{"formula": "Ca3CdO4", "sg": "Pmmm", "xc": "DFT (LDA)", "volume of the unit cell (Z = 1) [Å³]": 103.0}